Gd3YFe4O12 in Pm / r2SCAN+U shifted to the HSE06 gap / refractive index at 589 nm (along b) 2.27 / refractive index at 589 nm (at 3° from a) 2.30 / refractive index at 589 nm (nearly perpendicular to the ab plane) 2.32
K3Lu(PO4)2 in P21/m / r2SCAN meta-GGA / elastic constant (C46) 1.7 GPa
KCuBr2F in P2_1/m / r2SCAN+rVV10 / energy above hull 43 meV/atom / cohesive energy 3.25 eV/atom / density 4.10 g/cm³
C8H11ClCuN2O3S in P-1 / r2SCAN+rVV10 / electron density of states mass 9.9 m_e / effective density of conduction states at 300 K 7.8e+20 per cm³ / distance to the next conduction band of its spin 0.00 eV / distance to the conduction bottom of the other spin 1.59 eV / hole density of states mass 11 m_e / effective density of valence states at 300 K 9.7e+20 per cm³
Mg2Ag2In in C2/c / r2SCAN meta-GGA / reflectance (450 nm) 77 % / reflectance (550 nm) 69 % / reflectance (633 nm) 69 % / reflectance (650 nm) 69 %
Lu3Al5O12 in Ia-3d, interstitial H / DD-RSH-CAM / transition level above valence band (+1/-1) 5.76 eV / transition level below conduction band (+1/-1) 2.77 eV
elpasolite cesium lithium yttrium bromide / r2SCAN+rVV10 / formation energy -2.1 eV per atom
AmAgZnP2 in P3m1 / r2SCAN meta-GGA / band centre from the Fermi level (filled shells, Zn 3d) -7.46 eV / electrons per atom (filled shells, P 3p) 4.0 / band centre from the Fermi level (filled shells, P 3p) -2.93 eV
hexagonal CrSi2(10-10) covered by hexagonal Mg(10-11) / r2SCAN+rVV10 (remark: this method failed a lab check: work of separation) / work of separation 2.29 J/m²
Ag2MgO4 in I41/a / r2SCAN + SOC (remark: The undoped crystal's own electrons and holes change the coefficient by 10 μV/K or more up to 10¹⁸ per cm³ at 900 K, and the second set's often at heavier doping and lower temperature too. Those values hang on the gap, and on giving electrons and holes the same relaxation time. r2SCAN usually makes a gap too narrow; The holes are so heavy that they may hop rather than move in bands, which the calculation assumes) / undoped conductivity over relaxation time (a, 900 K) 0.0042 ×10¹⁸ per Ω m s / undoped conductivity over relaxation time (c, 900 K) 0.0030 ×10¹⁸ per Ω m s
GaAl2BP4 in R3m, -1.2% (0001) biaxial strain / r2SCAN meta-GGA / lowest optical phonon at the zone centre (negative if imaginary) 80.15 cm⁻¹ / mean electronic relative permittivity 8.593 / long-wavelength refractive index (mean over directions) 2.931
Mg4ZnIn5 in P-1 / r2SCAN meta-GGA / field gradient Vzz (Zn) 0.97 ×10²¹ V/m² / field gradient's asymmetry (Zn) 0.14 / quadrupole coupling size (Zn) 2.87 MHz / highest NQR line (Zn) 0.858 MHz
Cs2GeCl6 (caesium hexachlorogermanate) in Fm-3m, interstitial H / HSE06 hybrid DFT / transition level above valence band (+1/0) 2.84 eV / transition level below conduction band (+1/0) 0.62 eV / transition level above valence band (0/-1) 3.18 eV / transition level below conduction band (0/-1) 0.29 eV
La4AsP2 in Cmcm / r2SCAN+rVV10 / mean Bader charge (La) 1.40 e / mean Bader charge (As) -1.83 e / mean Bader charge (P) -1.89 e
Pd2SbTe in P-6m2 / r2SCAN meta-GGA / density 9.03 g/cm³ / energy above competing phases 7 meV/atom / cohesive energy 3.65 eV/atom / states at Fermi level 0.49 per eV per atom
Ca3MgO4 in Cmmm, O self-interstitial / r2SCAN with HSE06 band edges (remark: further charges may be stable) / zero phonon line (hole capture at charge -2) 3.32 eV / relaxation energy (hole capture at charge -2) 1.45 eV / emission peak if radiative (hole capture at charge -2) 1.87 eV / emission width at 300 K (hole capture at charge -2) 0.70 eV
HfVTi2N4 in Pmm2 / PET-MAD-S 1.6 (machine-learned potential) / bulk modulus 262 GPa
DyNiIn2 in Cmcm / r2SCAN meta-GGA / states at the Fermi level 0.42 per eV per atom
S (sulphur) in C2/c, applied [010]–[001] shear of +3% / HSE06+BSE / binding energy of the lowest direct exciton 0.669 eV / energy of the lowest bright exciton 2.466 eV
4H SiC(11-20) deposited on hexagonal GaN(11-20), coincidence cell 2 / r2SCAN+rVV10 with HSE06 band edges / valence offset (film less substrate) 0.698 eV / conduction offset (film less substrate) 0.640 eV
ThHTeI in R3m, at 300 K / r2SCAN+rVV10 / lattice thermal conductivity within one 100 nm grain (a) 5.6 W/(m K) / lattice thermal conductivity within one 100 nm grain (b) 5.6 W/(m K) / lattice thermal conductivity within one 100 nm grain (c) 0.64 W/(m K)
orthorhombic GeSe(100) covered by orthorhombic Ga(100) / r2SCAN+rVV10 / shortest distance across 2.77 Å / interface dipole 0.11 eV
TaWO5 in C2/c / r2SCAN+U / formation energy -2.6 eV per atom
HfCuZn2 in Cmcm / r2SCAN meta-GGA / states at Fermi level with spin-orbit coupling 0.43 per eV per atom / cohesive energy with spin-orbit coupling 3.44 eV/atom